| crystal | symmetry | case | theory | remark | result |
|---|---|---|---|---|---|
| CuAl2-type FeGe₂ | - | (100) slab, film 8.7 angstroms in thickness | HSE06 | - | density of states within about 0.2 eV of the Fermi energy 0.308 states/eV per atom; spin polarization around the Fermi energy 13.87 %; maximum spin magnetic moment on a single atom 2.704 μ_B |
| Mg₆ZnIn | P-6m2 | - | r²SCAN | - | imaginary part of the interband dielectric function at 3 eV 5.1; imaginary part of the interband dielectric function at 5 eV 0.85 |
| YAg3S3 | R-3 | holes | r2SCAN + spin-orbit coupling | - | maximum PF/τ at room temperature 23 ×10¹⁰ W/(m K² s); maximum PF/τ at 600 K 35 ×10¹⁰ W/(m K² s); maximum PF/τ at 900 K 39 ×10¹⁰ W/(m K² s) |
| Sr6ScCr(BO3)6 | R-3 | at 300 K | r2SCAN+U | - | 100 × F_cubic/F_harmonic at classical thermal displacements 14; percent 4-phonon contribution to τ⁻¹ of heat-carrying phonons 6; percentage contribution of tunneling to thermal conductivity 14 |
| HfRu3 | Cmcm | - | r²SCAN | - | modulus of elasticity in shear 33 GPa; tensile modulus 95 GPa |
| HgCd₃Se₄ | Pmn2₁ | selenium self-interstitial | r2SCAN+rVV10 with HSE06 band edges | - | zero-phonon transition energy for electron capture by the q = +1 defect 0.78 eV; Franck–Condon shift for electron capture at charge +1 0.34 eV; emission maximum assuming radiative electron capture by a center of charge +1 0.44 eV; full width at half maximum of the emission band at room temperature for electron capture at charge +1 0.31 eV |
| PtAuSe2 | P2/m | - | GGA-PBEsol | - | volume per atom 21.8 Å^3/atom |
| BaGa2H2 | P-3m1 | - | r2SCAN + spin-orbit coupling | The undoped crystal's own electrons and holes change the coefficient by 10 μV/K or more up to 10²⁰ per cm³ at 300 K, up to 10²⁰ at 600 K and up to 10²⁰ at 900 K, and the second set's often at heavier doping and lower temperature too. Those values, of which some even have their sign reversed, hang on the overlap, and on giving electrons and holes the same relaxation time. r2SCAN can close a real gap. HSE06 gives these bands no gap | Seebeck coefficient at zero doping and T = 300 K -16 μV/K; Seebeck coefficient at zero doping and T = 600 K -25 μV/K; Seebeck coefficient at zero doping and T = 900 K -29 μV/K |
| FeI₃Cl₄ | Imm2 | - | r2SCAN+U+rVV10 | - | electron mass parallel to the b-axis 0.91 m0; effective electron mass in the c direction 4.0 m0; conduction-band effective mass along a 15 m0 |
| NH₄Br | P-43m | element: N, hole: whole | r²SCAN | - | offset of the first spectral maximum above the first inflection 0.5 eV |
| La3Mo2O10 | P1 | - | HSE06 | - | calculated minimum direct band gap 1.60 eV |
| Li₄SrP₂ | R-3m | - | r2SCAN + spin-orbit coupling | - | S_undoped(900 K) with DOS scattering -148 μV/K |